Calculated properties

When Sb4 V3 (space group Ibam, orthorhombic) is calculated with the learned potential PET-OMATPES, at its own relaxed structure and not DFT's, the mean atomic volume of the MLFF-optimized structure is 20.11 A^3/atom, the MLIP formation energy (MLIP-relaxed structures) is -0.096 eV per atom and the formation energy with respect to competing phases, with relaxations and energies from the same ML interatomic potential is 87 meV atom⁻¹. When VMoCoSi (space group Ama2) is calculated with the learned potential PET-OMATPES, at its own relaxed structure and not DFT's, the mean atomic volume of the MLFF-optimized structure is 12.73 A^3/atom, the MLIP formation energy (MLIP-relaxed structures) is -0.241 eV per atom and the formation energy with respect to competing phases, with relaxations and energies from the same ML interatomic potential is 222 meV atom⁻¹.